With DFT-PBEsol, we obtain for orthorhombic Al₃Ga₂P₃Se₃ (Pmm2) a conventional cell volume of 243.7 Å³, a number of formula units Z of 1 and a volume per atom of 22.16 Å³.